[r²SCAN+rVV10 with HSE06 band edges] Mg3HgTe4 (P-43m), Hg on Mg's site, in the growth that favours it most: defect formation energy at mid-gap = 0.03 eV
[r²SCAN] amorphous TiO2, Sn on Ti's site, mean over sites, Fermi level at the valence band's top, against grey Sn and ω-Ti (remark: the same calculation in HSE06 failed its lab check; a learned potential made the glass): ΔEf (charge state +1) = 4.66 eV, ΔEf (charge state 0) = 4.98 eV, ΔEf (charge state -1) = 7.91 eV, ΔEf (charge state -2) = 11.03 eV
[GGA-PBEsol] Ag2CoAl3 (P4/mmm): formation energy = -0.2 eV per atom
[r²SCAN] orthorhombic CN (Pnnm): electron effective mass along the b axis = 0.54 m_0, effective electron mass in the c direction = 1.1 m_0, electron effective mass along a = 3.2 m_0
[r²SCAN+rVV10 shifted to the HSE06 gap] rhombohedral Bi2SnTe4 (R-3m): index of refraction at 589 nm for light polarized perpendicular to the c-axis = 4.94, RI at 589 nm (along c) = 5.32
[HSE06+BSE] tetragonal pentaboron nonahydride (B5H9) (I4mm): median energy of optical transitions = 9.015 eV
[GGA-PBEsol] tetragonal BaLi4Y4 (I4/mmm): cell volume per atom = 29 Å3/atom
[r²SCAN+rVV10 shifted to the HSE06 gap] monoclinic Tl2USnSe4 (P2/m): n(589 nm) at 3° from c = 3.39, refractive index (589 nm, nearly ⊥ bc plane) = 3.50, refractive index nb at 589 nm = 3.95
[r²SCAN with HSE06 band edges] trigonal AgAsTeO6 (P-31c), tellurium vacancy: unpaired electron count at charge -3 = 1
[r²SCAN] Nb8Pd (I4/mmm): reflectivity (450 nm) = 57 %, reflectivity (550 nm) = 63 %, reflectivity (633 nm) = 66 %, reflectivity (650 nm) = 66 %
[r²SCAN] rhombohedral Pd3Pb2S2 (R-3m): density = 9.09 g/cm^3, energy above the convex hull of competing phases = 9 meV/atom, cohesive energy of the solid = 3.89 eV per atom, DOS(EF) = 0.26 per eV per atom [observed: Pd3Pb2S2 (laflammeite, monoclinic): density = 9.41 g/cm³ (natural mineral, calculated from X-ray cell)]
[r²SCAN+rVV10] monoclinic GdSBr (P21/c): paramagnetic Curie–Weiss temperature = -7.2 K
[r²SCAN+U] orthorhombic AlVO3 (Pnma): electron occupation of the 3p subshell per aluminum atom = 0.7, Al 3p-band center vs. VBM (occupied states) = -5.77 eV, electron occupation of the 3d subshell per vanadium atom = 3.1, V 3d-band center vs. VBM (occupied states) = -2.09 eV, electron occupation of the 2p subshell per oxygen atom = 5.1, O 2p-band center vs. VBM (occupied states) = -4.33 eV
[r²SCAN with HSE06 band edges] C49-TiSi2 on InP(001) (remark: this method failed a lab check: a barrier's change between two contacts on one III–V crystal; this method failed a lab check: a barrier's change between two nitrides or other such compounds on Si or Ge): φBn = 0.28 eV, φBp = 1.05 eV
[the study of a defect (r²SCAN, against HSE06's band edges)] zinc monoxide (ZnO), magnesium interstitial: midgap interstitial formation energy E_form relative to the elemental phase = -1.94 eV
[r²SCAN] zircon-type ZrSiO4, interstitial copper diffusion, +1 charge state: migration barrier height along [0 0 1] = 0.04 eV, upper limit on E_mig for 3D diffusion = 2.30 eV
[HSE06+D3] C2H8BrN (C2/m): density = 1.733 g/cm^3, avg. NN distance rNN = 1.173 Å, length of lattice vector a = 10.41 Å, cell length b = 9.379 Å, cell length c = 5.318 Å, cell angle beta (conventional cell) = 111.5 °
[r²SCAN] Ag6In (R-3): absorption cross section per particle volume (C_abs/V) for a small sphere immersed in water, 400 to 700 nm = 28 μm²/μm³, absorption cross section per particle volume (C_abs/V) for a small sphere immersed in water, 700 to 1350 nm = 1.2 μm²/μm³
[r²SCAN+D3(BJ)] ferroelectric lithium metatantalate, lithium-site ruthenium, 1 in 8 (remark: doubtful): total spin moment ms of the cell = 0.409 μ_B, maximum site-projected spin moment = 0.126 μ_B
[LDA] triclinic MnBiAsO5 (P-1): maximum site-projected spin moment = 4.461 μ_B
[r²SCAN] monoclinic CaLaPdGe2 (C2/m): electron occupation of the 4s subshell per germanium atom = 1.4, occupied Ge 4s band centre relative to EF = -8.29 eV, electron occupation of the 4p subshell per germanium atom = 3.2, occupied Ge 4p band centre relative to EF = -2.10 eV
[r²SCAN+U+rVV10] Cs4FeO3 (P-1): average on-site IFC (Cs) = 45 N/m, average on-site IFC (Fe) = 236 N/m, average on-site IFC (O) = 101 N/m
[r²SCAN] tetragonal MgZr4Co5 (P4/mmm): formation energy = -0.2 eV per atom
[r²SCAN] cubic CuCo4InSe8 (F-43m): C11 = 137 GPa, C12 = 70.5 GPa, C44 = 52.4 GPa
[r²SCAN] Zr4C2SbTe (P-6m2): ρλ along the worst axis = 41.9 ×10⁻¹⁶ Ω m²
[r²SCAN shifted to the HSE06 gap] tetragonal zinc thioindate (ZnIn2S4) (I-42m): theoretical offset of the absorption onset above the band gap = 0.04 eV, direct optical absorption onset E_onset at 10 μm⁻¹ = 3.70 eV, direct optical absorption coefficient α at λ = 589 nm = 0.00 per μm, ideal solar cell efficiency η (thickness L = 0.5 μm, direct absorption) = 10.8 %
[r²SCAN with the coupling to phonons] hexagonal V3AlC2 (P63/mmc): Sommerfeld constant from r2SCAN with any spin-orbit coupling correction included = 8.26 mJ/(mol K²)
[r²SCAN+rVV10] Nd3Mg4In4 (Immm): density = 5.77 g/cm^3, energy above the convex hull of competing phases = -5 meV/atom, DOS(EF) = 0.28 per eV per atom
[SCAN+rVV10] monoclinic ordered AgCdIn0.5Ga0.5 (Pm), +1.2% biaxial strain in the (001) plane: DOS within ~0.2 eV of EF = 0.304 states/eV per atom
[r²SCAN shifted to the HSE06 gap] tetragonal Y2Zr8O19 (P-4m2): direct optical absorption onset E_onset at 1 μm⁻¹ = 4.70 eV, theoretical offset of the absorption onset above the band gap = 1.03 eV, direct optical absorption onset E_onset at 10 μm⁻¹ = 5.53 eV, direct optical absorption coefficient α at λ = 589 nm = 0.00 per μm, ideal solar cell efficiency η (thickness L = 0.5 μm, direct absorption) = 0.0 %
[r²SCAN] monoclinic Sn2GeO3 (C2/c): cell volume per atom = 16 Å3/atom
[r²SCAN with HSE06 band edges] monoclinic BaSn(PO4)2 (C2/m), native oxygen interstitial, in the growth that favours it most: defect formation energy at mid-gap = 3.67 eV